First-principles data

At the PET-OMat-S (machine-learned potential) level, MnCrFe4Pt2Pd4 (P-1) shows a shear modulus (VRH average) of 72.53 GPa, a polycrystalline Young's modulus (Hill) of 185.6 GPa, a maximum zone-centre phonon frequency ω_max of the modelled cell of 238.0 1/cm, a mixing energy relative to MnFe2PtPd2 and CrFe2PtPd2 in the C2/m structure of -0.362 meV per atom, a Poisson's ratio νH in the Hill approximation of 0.280 and an aggregate compressional wave velocity VP of 4.606 km s⁻¹. At the PET-OMAD-S (machine-learned potential) level, ordered Sn0.5Ge0.5 (P2_1) shows a shear modulus (VRH average) of 24.28 GPa, a polycrystalline Young's modulus (Hill) of 61.57 GPa, a Poisson's ratio νH in the Hill approximation of 0.268, an empirically estimated Vickers hardness of 3.666 GPa, an aggregate compressional wave velocity VP of 3.464 km s⁻¹ and a S-wave velocity of the polycrystalline material of 1.950 km s⁻¹. According to SevenNet-0 (machine-learned potential), Gd3Se2F4 (I4/mmm) has a shear modulus (VRH average) of 33.51 GPa, a polycrystalline Young's modulus (Hill) of 84.78 GPa, a c11 of 114.5 GPa, a c12 of 46.62 GPa, a c13 of 34.74 GPa and a c33 of 87.40 GPa. At the MACE-MPA-0 (machine-learned potential) level, Zr6GeSb (Pm-3) shows a shear modulus (VRH average) of 53.99 GPa, a polycrystalline Young's modulus (Hill) of 138.9 GPa, a c11 of 201.2 GPa, a c12 of 61.93 GPa, a c44 of 45.50 GPa and a Poisson's ratio νH in the Hill approximation of 0.286. According to PET-OMat-S (machine-learned potential), ScGaAlN3 (I4mm) has a shear modulus (VRH average) of 142.3 GPa, a polycrystalline Young's modulus (Hill) of 348.2 GPa, a c11 of 419.1 GPa, a c12 of 39.73 GPa, a c13 of 157.2 GPa and a c33 of 345.4 GPa. According to MACE-MPA-0 (machine-learned potential), HfTiSi (P4/nmm) has a shear modulus (VRH average) of 57.76 GPa, a polycrystalline Young's modulus (Hill) of 151.6 GPa, a c11 of 167.1 GPa, a c12 of 127.7 GPa, a c13 of 80.13 GPa and a c33 of 319.7 GPa. According to EAM (force field), Ta16AgAu (C2/m) has a shear modulus (VRH average) of 62.28 GPa, a polycrystalline Young's modulus (Hill) of 167.0 GPa, a maximum zone-centre phonon frequency ω_max of the modelled cell of 168.6 1/cm, a mixing energy relative to Ta8Au and Ta8Ag in the I4/mmm structure of -1.336 meV per atom, a Poisson's ratio νH in the Hill approximation of 0.340 and an aggregate compressional wave velocity VP of 3.978 km s⁻¹. At the PET-MAD-S 1.6 (machine-learned potential) level, Zr7AlN2 (Fm-3m) shows a shear modulus (VRH average) of 65.47 GPa, a polycrystalline Young's modulus (Hill) of 167.9 GPa, a c11 of 221.2 GPa, a c12 of 81.97 GPa, a c44 of 62.84 GPa and a Poisson's ratio νH in the Hill approximation of 0.282. At the PBEsol level, ordered Cd0.25Hg0.75S0.25Te0.75 (Amm2) shows a shear modulus (VRH average) of 13.60 GPa, a polycrystalline Young's modulus (Hill) of 37.05 GPa and a Poisson's ratio νH in the Hill approximation of 0.362. At the LDA level, ordered InP0.5As0.5 (I-42d) shows a shear modulus (VRH average) of 30.55 GPa, a polycrystalline Young's modulus (Hill) of 79.16 GPa, a c11 of 91.29 GPa, a c12 of 51.14 GPa, a c13 of 51.28 GPa and a c33 of 90.90 GPa. At the SevenNet-0 (machine-learned potential) level, Sc2HfTe4 (Cmmm) shows a shear modulus (VRH average) of 22.85 GPa, a polycrystalline Young's modulus (Hill) of 55.44 GPa, a Poisson's ratio νH in the Hill approximation of 0.213, an aggregate compressional wave velocity VP of 3.081 km s⁻¹, a S-wave velocity of the polycrystalline material of 1.860 km s⁻¹ and a Debye temperature derived from elastic moduli of 201.7 K. According to PET-OMat-S (machine-learned potential), Zn5AgSi (P4/mmm) has a shear modulus (VRH average) of 21.03 GPa, a polycrystalline Young's modulus (Hill) of 57.56 GPa, a c11 of 116.9 GPa, a c12 of 41.53 GPa, a c13 of 62.42 GPa and a c33 of 92.00 GPa.